DFT results

Q: What does PBEsol+D3(BJ) give for AlBPSb (space group No. 156) (under 12 GPa pressure)?
A: The conduction-band effective mass is 0.34 m₀.

Q: What does r2SCAN+U give for MnRuO₄ (space group No. 109) (remark: the magnetic order is undecided)?
A: The J_s is 0.00 T and the absolute value of the spin polarization at E_F is 0.0 %.

Task: estimate the r2SCAN+rVV10 result for YB₃O₆ (space group No. 15).
Answer: lowest optic-mode frequency ω_opt,min 108 cm⁻¹, frequency of the highest optical mode at the Γ point (LO–TO splitting included) 1595 cm⁻¹, total width Δω of the hyperbolic spectral ranges 783 cm⁻¹ and frequency of the softest polar mode 166 cm⁻¹

Q: What does PBEsol give for Sc₃ZnC (space group No. 221)?
A: The DOS near E_F (about ±0.2 eV) is 1.447 states/eV per atom, the modulus of rigidity (Hill average) is 50.95 GPa, the VRH Young's modulus is 130.5 GPa, the C11 is 149.7 GPa, the C12 is 74.29 GPa and the C44 is 62.36 GPa.

Q: What does r2SCAN+rVV10 give for Y₂SnSe₅ (space group No. 139)?
A: The volume per atom is 24.2 A^3/atom.

Q: What does r2SCAN+rVV10 give for GaO (space group No. 58)?
A: The calculated Kane energy at the minimum direct band gap is 3.72 eV.

Task: estimate the TASK result for Al3P2Sb (space group I-4m2) (on the lattice of Ga3P2Sb) (remark: doubtful).
Answer: orientationally averaged effective hole mass (harmonic average) 0.372 m₀

Q: What does r2SCAN give for ordered Zr₀.₅Ti₀.₅B (space group No. 38)?
A: The calculated VBM–CBM gap is 0.00 eV.

Task: estimate the HSE06 result for AgAuO₃ (space group No. 9).
Answer: calculated smallest direct gap 1.91 eV and calculated band gap with SOC 1.58 eV

Q: What does HSE06 give for NaBaP (space group P-62m)?
A: The calculated smallest direct gap is 1.55 eV.

Task: estimate the r2SCAN with the coupling to phonons result for Nb₁₂SnGeSb₂ (space group No. 202).
Answer: r2SCAN Sommerfeld coefficient 110.61 mJ/(mol K²)

Task: estimate the r2SCAN+rVV10 result for RhSCl (space group No. 59).
Answer: volumetric mass density 4.80 g/cm³, signed distance to the hull of all other phases (positive above) 17 meV/atom and cohesive energy per atom 4.16 eV per atom